Q: What does r2SCAN+U give for trigonal CoSiF6 [#149]?
A: The cell volume (Z = 1) is 84.08 Å³.

Q: What does r2SCAN+D3(BJ) give for trigonal BeS [#164]?
A: The unit cell volume is 62.34 Å³ and the number of atoms in the cell is 4.

Task: estimate the vdW-DF-C09 result for cubic TiNiCuAl [#216].
Answer: unit cell volume 205.4 Å³, number of formula units Z 4 and volume per atom 12.84 Å³

Task: estimate the r²SCAN result for tetragonal ordered CaHf0.5Ti0.5O3 [#124].
Answer: unit cell volume (20 atoms) 241.2 Å³

Q: What does r²SCAN give for orthorhombic Ag2GeTeS2 [#44]?
A: The cell volume V is 303.2 Å³ and the number of atoms in the cell is 12.

Q: What does TM give for hexagonal ScTaN2 [#194]?
A: The volume of the conventional unit cell (Z = 2) is 86.11 Å³.

Task: estimate the r²SCAN result for Ba2PdSn6 [P-3m1].
Answer: unit cell volume 262.7 Å³ and number of atoms in the cell 9

Q: What does r²SCAN give for monoclinic LaCuAg2 [#15]?
A: The conventional cell volume (16 atoms) is 334.4 Å³.

Task: estimate the HSEsol+SOC result for hexagonal CaScB4 [#191].
Answer: unit-cell volume 65.04 Å³ and number of formula units Z 1

Task: estimate the GGA-PBEsol result for monoclinic ordered Mg0.125Hg0.125Zn0.75S0.5Te0.5 [#6].
Answer: cell volume 393.8 Å³, number of atoms in the cell 16 and volume per atom 24.61 Å³

Task: estimate the r²SCAN result for CsScHgF6 [P312].
Answer: volume of the conventional unit cell 188.9 Å³ and number of formula units Z 1

Q: What does DFT-LDA give for hexagonal TiWAlC [#186]?
A: The unit cell volume (Z = 2) is 103.5 Å³.

Q: What does PET-OMat-S+D3(BJ) (machine-learned potential) give for TiO2 [Fd-3m]?
A: The unit cell volume (Z = 8) is 590.9 Å³.

Q: What does r²SCAN give for cubic Ti4OsIr6Al4 [#215]?
A: The cell volume is 221.1 Å³ and the number of formula units Z is 1.

Task: estimate the DFT-LDA result for LaNiZn4 [P-6m2].
Answer: volume of the unit cell 95.22 Å³ and number of atoms in the cell 6

Q: What does WC give for rocksalt TaC [#225]?
A: The cell volume V (Z = 4) is 88.12 Å³.

Q: What does r2SCAN+D3(BJ) give for rhombohedral Ba2N [#166]?
A: The cell volume V (hexagonal axes) is 311.6 Å³ and the number of formula units Z is 3.

Q: What does rVV10 give for trigonal W5Se6Te4 [#164]?
A: The cell volume is 352.6 Å³, the number of formula units Z is 1 and the volume per atom is 23.51 Å³.

Q: What does MACE-MPA-0 (machine-learned potential) give for monoclinic Ru2PtNiAl4 [#6] (remark: doubtful: it relaxed to a cell whose proportions differ from the given one's by over 8%)?
A: The conventional cell volume (Z = 1) is 117.3 Å³ and the volume per atom is 14.66 Å³.

Q: What does HSE give for scheelite-type BaWO4 [#88]?
A: The conventional cell volume is 407.3 Å³ and the number of formula units Z is 4.

Task: estimate the r2SCAN+rVV10 result for triclinic K2Pb2As4S9 [#1].
Answer: unit cell volume 455.4 Å³, number of atoms in the cell 17 and volume per atom 26.79 Å³

Q: What does HSE give for tetragonal Fe7Pb [#139] (remark: doubtful: it relaxed to a cell whose proportions differ from the given one's by over 8%)?
A: The volume of the unit cell is 223.5 Å³ and the number of atoms in the cell is 16.

Task: estimate the HSE result for ScCuZnAl [F-43m].
Answer: volume of the unit cell (16 atoms) 249.8 Å³ and volume per atom 15.61 Å³

Q: What does r2SCAN+U give for Mn(SeO3)2 [P21/c]?
A: The cell volume V is 251.8 Å³ and the number of formula units Z is 2.